Computed values

formula, symmetry, functional, result, lab value
La2CuAu, Pmn21, DFT (r2SCAN), E_above_hull 12 meV/atom; cohesive energy per atom 4.32 eV per atom; total DOS at the Fermi energy 0.53 per eV per atom; unrenormalised electronic heat capacity coefficient 4.96 mJ/(mol K²); density ρ 8.46 g/cm3; E_form (SOC) -0.541 eV per atom, -
HfTa2Ga4, I4/mmm, DFT (r2SCAN), E_above_hull 45 meV/atom; cohesive energy per atom 5.16 eV per atom; total DOS at the Fermi energy 0.22 per eV per atom; unrenormalised electronic heat capacity coefficient 3.57 mJ/(mol K²); density ρ 11.59 g/cm3; E_form (SOC) -0.362 eV per atom, -
LaGa2, I41/amd, DFT (r2SCAN), E_above_hull 23 meV/atom; cohesive energy per atom 4.00 eV per atom; total DOS at the Fermi energy 0.57 per eV per atom; unrenormalised electronic heat capacity coefficient 4.05 mJ/(mol K²); density ρ 6.48 g/cm3, LaGa2 (P6/mmm): Sommerfeld coefficient = 5.1 mJ/(mol K²) (specific heat)
Ti2Pt2GaSb, I-42d, DFT (r2SCAN), heat capacity at 50 K and constant volume 37.8 J/(mol K); heat capacity at 100 K and constant volume 90.6 J/(mol K); heat capacity at 200 K and constant volume 129.6 J/(mol K); heat capacity at 298 K and constant volume 139.8 J/(mol K); heat capacity at 600 K and constant volume 147.0 J/(mol K); heat capacity at 1000 K and constant volume 148.8 J/(mol K), -
ordered YTa0.5Nb0.5Sn, P-4m2, PBEsol+DMFT, Sommerfeld parameter γ 9.459 mJ/(mol K²), -
NbMo3Ga2C2, P3m1, DFT (r2SCAN), E_above_hull 51 meV/atom; cohesive energy per atom 5.77 eV per atom; total DOS at the Fermi energy 0.57 per eV per atom; unrenormalised electronic heat capacity coefficient 10.72 mJ/(mol K²); density ρ 8.34 g/cm3, -
Ti2S, P63/mmc, PBEsol+DMFT, Sommerfeld parameter γ 5.547 mJ/(mol K²), -
low-temperature monoclinic BaBiO3, P21/c, DFT (r2SCAN), heat capacity at 50 K and constant volume 34.5 J/(mol K); heat capacity at 100 K and constant volume 66.5 J/(mol K); heat capacity at 200 K and constant volume 98.0 J/(mol K); heat capacity at 298 K and constant volume 110.0 J/(mol K); heat capacity at 600 K and constant volume 120.5 J/(mol K); heat capacity at 1000 K and constant volume 123.0 J/(mol K), -